Computed values

Crystal & Symmetry & Theory & Remark & B/G & vl [km s⁻¹] & S-wave velocity VS [km s⁻¹] & Average elastic wave velocity vm [km s⁻¹] & θ_Debye [K] & κph,min [W/(m·K)] \\
\hline
trigonal NiNbP8 & P-31c, no. 163 & r²SCAN & metallic, and in good metals electrons carry most of the heat & 1.28 & 7.70 & 4.76 & 5.25 & 629 & 1.6 \\
rhombohedral HfMn3Ba4O12 & R-3m, no. 166 & r2SCAN+U & - & 1.95 & 5.81 & 3.21 & 3.57 & 448 & 1.2 \\
monoclinic YCa2SrTe4 & P2/m, no. 10 & r2SCAN+rVV10 & metallic, and in good metals electrons carry most of the heat & 1.62 & 4.11 & 2.39 & 2.65 & 249 & 0.49 \\
tetragonal PdNiYGe2 & I-4m2, no. 119 & r²SCAN & metallic, and in good metals electrons carry most of the heat & 2.80 & 4.89 & 2.40 & 2.70 & 312 & 0.81 \\